Formula; Symmetry; Functional; Result; measured
monoclinic lanthanum zinc rhodium oxide La2ZnRhO6; P2_1/c; PBEsol+U; "strongest IR peak position 526 1/cm; highest infrared intensity among the vibrational modes 1193 km/mol; total infrared intensity 9504 km/mol; frequency of the highest polar LO mode 628 1/cm"; -
WMo2S6; P-6m2; r2SCAN+rVV10 and r2SCAN; "strongest IR peak position 385 1/cm; highest infrared intensity among the vibrational modes 76.5 km/mol; total infrared intensity 92.6 km/mol; frequency of the highest polar LO mode 472 1/cm"; -
Y(HCO2)3; R3m; r²SCAN; "strongest IR peak position 1601 1/cm; highest infrared intensity among the vibrational modes 3799 km/mol; total infrared intensity 7238 km/mol; frequency of the highest polar LO mode 3068 1/cm"; -
orthorhombic MgCaBaAsP; Cmc2_1; r2SCAN+rVV10 and r2SCAN; "strongest IR peak position 327 1/cm; highest infrared intensity among the vibrational modes 363 km/mol; total infrared intensity 2199 km/mol; frequency of the highest polar LO mode 360 1/cm"; -
B1 thallium(I) chloride; -; r2SCAN+rVV10 and r2SCAN; "strongest IR peak position 85 1/cm; highest infrared intensity among the vibrational modes 334 km/mol; total infrared intensity 334 km/mol; frequency of the highest polar LO mode 168 1/cm"; TlCl (Pm-3m): zone-centre LO phonon = 158 cm⁻¹ (infrared reflectivity oscillator fit)
orthorhombic potassium tetrachlorogallate; Pnna; r2SCAN+rVV10 and r2SCAN; "strongest IR peak position 362 1/cm; highest infrared intensity among the vibrational modes 145 km/mol; total infrared intensity 682 km/mol; frequency of the highest polar LO mode 397 1/cm"; -
Ca2B2O5; P21/c; r²SCAN; "strongest IR peak position 1144 1/cm; highest infrared intensity among the vibrational modes 1490 km/mol; total infrared intensity 6944 km/mol; frequency of the highest polar LO mode 1503 1/cm"; -
rhombohedral cesium holmium sulfide CsHoS2; R-3m; r2SCAN+rVV10 and r2SCAN; "strongest IR peak position 175 1/cm; highest infrared intensity among the vibrational modes 1094 km/mol; total infrared intensity 1426 km/mol; frequency of the highest polar LO mode 295 1/cm"; -
rhombohedral calcium iridium oxide Ca3IrO6; R-3; r2SCAN and HSE06; "strongest IR peak position 562 1/cm; highest infrared intensity among the vibrational modes 2549 km/mol; total infrared intensity 9253 km/mol; frequency of the highest polar LO mode 722 1/cm"; -
orthorhombic strontium copper nitride SrCuN; Pnma; r²SCAN; "strongest IR peak position 719 1/cm; highest infrared intensity among the vibrational modes 414 km/mol; total infrared intensity 1999 km/mol; frequency of the highest polar LO mode 769 1/cm"; -
rhombohedral Cu3TeS3F; R3m; r²SCAN; "strongest IR peak position 205 1/cm; highest infrared intensity among the vibrational modes 784 km/mol; total infrared intensity 1364 km/mol; frequency of the highest polar LO mode 359 1/cm"; -
Mg2HgZnS4; I-42m; r²SCAN; "strongest IR peak position 349 1/cm; highest infrared intensity among the vibrational modes 788 km/mol; total infrared intensity 2791 km/mol; frequency of the highest polar LO mode 398 1/cm"; -
double perovskite TaLa2NaO6; -; r²SCAN; "strongest IR peak position 321 1/cm; highest infrared intensity among the vibrational modes 1159 km/mol; total infrared intensity 9554 km/mol; frequency of the highest polar LO mode 656 1/cm"; -
MgWO4; P2/c; r²SCAN; "strongest IR peak position 657 1/cm; highest infrared intensity among the vibrational modes 1099 km/mol; total infrared intensity 5605 km/mol; frequency of the highest polar LO mode 929 1/cm"; -
triclinic Cu4O9P2; P-1; r2SCAN and HSE06; "strongest IR peak position 1065 1/cm; highest infrared intensity among the vibrational modes 1808 km/mol; total infrared intensity 10860 km/mol; frequency of the highest polar LO mode 1178 1/cm"; -
CsLaZnTe3; Cmcm; r2SCAN+rVV10 and r2SCAN; "strongest IR peak position 112 1/cm; highest infrared intensity among the vibrational modes 268 km/mol; total infrared intensity 852 km/mol; frequency of the highest polar LO mode 194 1/cm"; -
tetragonal copper gallium aluminum sulfide Cu2GaAlS4; I-42m; r²SCAN; "strongest IR peak position 416 1/cm; highest infrared intensity among the vibrational modes 976 km/mol; total infrared intensity 2223 km/mol; frequency of the highest polar LO mode 467 1/cm"; -
La4MnOS6; P63mc; r2SCAN and HSE06; "strongest IR peak position 184 1/cm; highest infrared intensity among the vibrational modes 2545 km/mol; total infrared intensity 7952 km/mol; frequency of the highest polar LO mode 405 1/cm"; -
Cu3TiO4; C2/m; r2SCAN+U and HSE06; "strongest IR peak position 249 1/cm; highest infrared intensity among the vibrational modes 2667 km/mol; total infrared intensity 7176 km/mol"; -
triclinic lanthanum zirconium oxide La4Zr3O12; P1; r²SCAN; "strongest IR peak position 318 1/cm; highest infrared intensity among the vibrational modes 1996 km/mol; total infrared intensity 20934 km/mol; frequency of the highest polar LO mode 688 1/cm"; -
ε-vanadium oxyphosphate; Cc; r²SCAN; "strongest IR peak position 1003 1/cm; highest infrared intensity among the vibrational modes 2432 km/mol; total infrared intensity 10595 km/mol; frequency of the highest polar LO mode 1202 1/cm"; -
triclinic cerium hafnium oxide CeHf7O16; P1; r²SCAN; "strongest IR peak position 357 1/cm; highest infrared intensity among the vibrational modes 3469 km/mol; total infrared intensity 25895 km/mol; frequency of the highest polar LO mode 768 1/cm"; -
rutile-type nickel(II) fluoride; -; r2SCAN+U and HSE06; "strongest IR peak position 445 1/cm; highest infrared intensity among the vibrational modes 317 km/mol; total infrared intensity 632 km/mol; frequency of the highest polar LO mode 556 1/cm"; -
triclinic PbLiP3O9; P-1; r²SCAN; "strongest IR peak position 873 1/cm; highest infrared intensity among the vibrational modes 1349 km/mol; total infrared intensity 10713 km/mol; frequency of the highest polar LO mode 1329 1/cm"; -
tetragonal Tm4Na5Si4O16F; I-4; r²SCAN; "strongest IR peak position 938 1/cm; highest infrared intensity among the vibrational modes 2477 km/mol; total infrared intensity 17218 km/mol; frequency of the highest polar LO mode 1042 1/cm"; -
Ag2HgI4; P-42m; r2SCAN+rVV10 and r2SCAN; "strongest IR peak position 105 1/cm; highest infrared intensity among the vibrational modes 148 km/mol; total infrared intensity 351 km/mol; frequency of the highest polar LO mode 129 1/cm"; -
orthorhombic calcium gallium rhodium oxide Ca2GaRhO5; Cmc2_1; r²SCAN; "strongest IR peak position 439 1/cm; highest infrared intensity among the vibrational modes 1204 km/mol; total infrared intensity 5995 km/mol; frequency of the highest polar LO mode 700 1/cm"; -
cubic strontium tin oxide Sr6SnO8; Fm-3m; r²SCAN; "strongest IR peak position 277 1/cm; highest infrared intensity among the vibrational modes 4143 km/mol; total infrared intensity 8988 km/mol; frequency of the highest polar LO mode 509 1/cm"; -
rhombohedral CoBa2B6O12; R-3; r2SCAN+U and HSE06; "strongest IR peak position 1413 1/cm; highest infrared intensity among the vibrational modes 6928 km/mol; total infrared intensity 17046 km/mol; frequency of the highest polar LO mode 1534 1/cm"; -
monoclinic magnesium rhodium fluoride MgRhF5; C2/c; r²SCAN; "strongest IR peak position 546 1/cm; highest infrared intensity among the vibrational modes 541 km/mol; total infrared intensity 1751 km/mol; frequency of the highest polar LO mode 660 1/cm"; -
Sr2Ca2Sb2S; I4/mmm; r2SCAN+rVV10 and r2SCAN; "strongest IR peak position 419 1/cm; highest infrared intensity among the vibrational modes 738 km/mol; total infrared intensity 2496 km/mol; frequency of the highest polar LO mode 432 1/cm"; -
triclinic magnesium manganese fluoride MgMnF5; P-1; r2SCAN+U and HSE06; "strongest IR peak position 611 1/cm; highest infrared intensity among the vibrational modes 496 km/mol; total infrared intensity 2252 km/mol; frequency of the highest polar LO mode 760 1/cm"; -